Simulation summary

1. B-Ta2O5 in C2/c, La_Ta, in the growth regime where the defect forms most readily: r2SCAN with HSE06 band edges defect formation energy of the -2 charge state for EF at the valence band edge 8.24 eV
2. In2B5N6P in R3m: PET-MAD-S 1.6 (machine-learned potential) lowest optical-branch frequency at the BZ center (negative for an imaginary mode) 49.31 cm^-1
3. rhombohedral Zr2VRe3(0001) surface in R-3m: r2SCAN meta-GGA WF 2.77 eV
4. orthorhombic YCdScTe4 in Imma: the study of doping limits (r2SCAN+rVV10, against HSE06's band edges) p-type pinning energy relative to the VBM -0.17 eV, n-type pinning energy below the CBM -0.72 eV
5. a-Hf–Lu–O (22.7 at.% Hf, 12.8 at.% Lu and 64.5 at.% O): r2SCAN+rVV10 (remark: a learned potential made the glass; this method failed its lab check; its conductivities tend to be low) Allen–Feldman thermal conductivity κAF at T = 600 K 0.934 W/m-K
6. LiAg2(BF4)F2 in P1: r2SCAN meta-GGA volume 12.7 Å^3/atom
7. monoclinic Ti2HgCl4 in C2/m: DFT-LDA (remark: without LO-TO splitting) highest phonon wavenumber at q = 0 (without LO–TO splitting) 425 cm^-1
8. monoclinic KAg2CuTe2 in C2/m: r2SCAN+rVV10 energy above the ground-state hull 27 meV/atom, cohesive energy 3.13 eV/atom, theoretical density 6.22 g/cm³, formation energy with SOC -0.395 eV/atom
9. monoclinic Mn2CrO4 in C2/c: r2SCAN meta-GGA highest magnetic moment on any atom 3.91 μB, μ0M 0.00 T, E(lowest non-FM order) − E(FM) -63 meV per magnetic atom [measured: Mn2CrO4 (spinel): saturation moment per atom 0.154 μB]
10. Ac2CuSnO6 in C2/m: r2SCAN shifted to the HSE06 gap direct absorption edge (α = 1 μm⁻¹) 3.75 eV, calculated absorption edge offset above Eg 0.15 eV, direct absorption edge (α = 10 μm⁻¹) 4.23 eV, linear absorption coefficient (direct transitions, 589 nm) 0.00 per μm, ideal solar conversion efficiency of a 0.5 micron thick PV cell without phonon-assisted absorption 0.4 %
11. tetragonal La2MgIr5B2 in P4/mbm: r2SCAN meta-GGA volume-normalised absorption cross-section of a small spherical particle in water over 400–700 nm 14 μm²/μm³, volume-normalised absorption cross-section of a small spherical particle in water over 700–1350 nm 6.1 μm²/μm³
12. rhombohedral Sc4Pd2CuAg in R-3m: r2SCAN meta-GGA Sc 3d contribution to N(EF) in states per eV per Sc atom 0.81, Pd 4d contribution to N(EF) in states per eV per Pd atom 0.19, Cu 3d contribution to N(EF) in states per eV per Cu atom 0.11, Ag 4d contribution to N(EF) in states per eV per Ag atom 0.082
13. Be2FeF6 in C2/c: HSE06 hybrid DFT calculated electronic band gap 4.19 eV
14. AlB2-type VB2 in P6/mmm, N_B, 1-in-16 replacement: r2SCAN meta-GGA lattice parameter along the a axis 2.963 angstrom, unit cell dimension c 3.085 angstrom, average bond length at the dopant site (3 nearest neighbors) 1.636 angstrom, relative change in mean atomic volume 0.838 %
15. monoclinic Ta2SnO6 in C2/c, at 10 gigapascals: r2SCAN meta-GGA (remark: doubtful) electron band mass 1.67 m0
16. orthorhombic Cs2K2H3Br in Pmmm: DFT (PBEsol) elastic Debye temperature θD 131.1 K
17. Sn3As2S6 in P-3, holes: r2SCAN + SOC (remark: The undoped crystal's own electrons and holes change the coefficient by 10 μV/K or more up to 10¹⁸ per cm³ at 600 K and up to 10¹⁹ at 900 K, and the second set's often at heavier doping and lower temperature too. Those values hang on the gap, and on giving electrons and holes the same relaxation time. r2SCAN usually makes a gap too narrow. HSE06 gives these bands a gap of 0.76 eV) max. power factor/τ (T = 300 K) 2.0 ×10¹⁰ W/(m K² s), max. power factor/τ (T = 600 K) 5.5 ×10¹⁰ W/(m K² s), max. power factor/τ (T = 900 K) 9.9 ×10¹⁰ W/(m K² s)
18. monoclinic SrZnGa in C2/m: r2SCAN meta-GGA Vzz(Sr) 2.96 ×10²¹ V/m², ηQ(Sr) 0.06, magnitude of e²qQ/h at the Sr site 21.8 MHz, position of the highest-frequency peak in the strontium NQR spectrum 3.64 MHz, Vzz(Zn) 3.90 ×10²¹ V/m², ηQ(Zn) 0.29
19. rock-salt TaC, ε_biax = -0.5% in the (110) plane: HSE06 hybrid DFT (remark: without LO-TO splitting) highest phonon wavenumber at q = 0 (without LO–TO splitting) 588 cm^-1
20. YRh4B4 in P42/nmc: r2SCAN meta-GGA imaginary part of the relative permittivity at 633 nm 19
21. tetragonal Ti2CrAu in P4/mmm: r2SCAN meta-GGA perceptual lightness L* 77, color coordinate a* -1, colour coordinate b* -2, chroma in the CIE L*a*b* colour space 3
22. monoclinic HgGe4I8 in C2/m: r2SCAN+rVV10 DOS-weighted average of E − E_VBM over occupied I 5p states -2.44 eV
23. orthorhombic Y6IrAg5 in Cmmm: r2SCAN meta-GGA 44 component of the elastic stiffness tensor in Voigt notation 34.8 GPa, 55 component of the elastic stiffness tensor in Voigt notation 32.9 GPa, 66 component of the elastic stiffness tensor in Voigt notation 26.1 GPa
24. trigonal ordered Zr0.5Ti0.5O in P321: HSE06 hybrid DFT electronic density of states near the Fermi level (within about 0.4 eV) 0.048 states/eV per atom, highest Gamma-point phonon wavenumber of the calculated cell 602.4 cm^-1, mixing enthalpy with respect to P-62m TiO and P-62m ZrO 40.32 meV/atom
25. tetragonal Ti2AuGa2 in P4/mbm: r2SCAN meta-GGA bare conduction-electron plasma energy Ep 2.28 eV, minimum unscreened ħω_p over polarizations 1.72 eV, first (lowest) plasmon energy 14.62 eV, solar absorptance αs (opaque) 48 %, T_vis of a 10 nm film 21 %, hyperbolic window width 0.00 eV
26. trigonal Ti6In2N(10-11) surface in P-3m1, terminated by 2 Ti over In: r2SCAN meta-GGA surface energy σ 1.98 J/m^2
27. Mg4P6N12S in I-43m, holes: HSE06 + SOC (remark: The holes are so heavy that they may hop rather than move in bands, which the calculation assumes) thermopower at 600 K for a doping level of 1e+18 cm⁻³ 854 uV/K, thermopower at 600 K for a doping level of 1e+19 cm⁻³ 655 uV/K, thermopower at 600 K for a doping level of 1e+20 cm⁻³ 457 uV/K, thermopower at 600 K for a doping level of 1e+21 cm⁻³ 258 uV/K
28. triclinic C18H12ClN5 in P-1: HSE06 hybrid DFT calculated direct gap Eg^dir 4.04 eV, calculated electronic band gap Eg with SOC included 4.04 eV
29. monoclinic Hg3Tl4O2 in C2/m: r2SCAN+rVV10 average net Bader charge per Hg atom -0.06 e, average net Bader charge per Tl atom 0.61 e, average net Bader charge per O atom -1.12 e
30. tetragonal LaAg2O4 in I4_1/a: r2SCAN shifted to the HSE06 gap long-wavelength index of refraction 2.68, high-frequency dielectric constant ε∞ 7.20, real refractive index (589 nm) 2.43, static electronic birefringence 0.377, birefringence at 589 nm 0.729, direct absorption edge (α = 1 μm⁻¹) 1.70 eV
31. hexagonal Ca2ZnSn3 in P6_3/mmc: r2SCAN meta-GGA volume 27.6 Å^3/atom
32. Be2Ge2As3P in C2: r2SCAN meta-GGA cv at 298 K 0.398 J/g·K